Computed values

Hf5ZrRu6 in Cmmm by r2SCAN → D(E_F) 0.16 per eV per atom
TaNbMo6 in Amm2 by r2SCAN → D(E_F) 0.41 per eV per atom
Zr2Au3Zn5 in Cmc21 by r2SCAN → D(E_F) 0.41 per eV per atom
HfPt2Cu in I4/mmm by r2SCAN → D(E_F) 0.35 per eV per atom
La2GaGe in Amm2 by r2SCAN → D(E_F) 0.46 per eV per atom
Yb6Cl13 in C2/c by r2SCAN → D(E_F) 1.08 per eV per atom
Sr2AmOsO6 in P21/c by r2SCAN → D(E_F) 0.029 per eV per atom
Ba2Pd4InGe in P-3m1 by r2SCAN → D(E_F) 0.51 per eV per atom
Ba2CuHfS5 in Cmc21 by r²SCAN+rVV10 → D(E_F) 0.36 per eV per atom
Zr5Sn3 in P63/mcm by r2SCAN → D(E_F) 0.49 per eV per atom
Ba4PtCu3 in Pmm2 by r2SCAN → D(E_F) 0.74 per eV per atom
La2CuTe4 in P21 by r²SCAN+rVV10 → D(E_F) 0.072 per eV per atom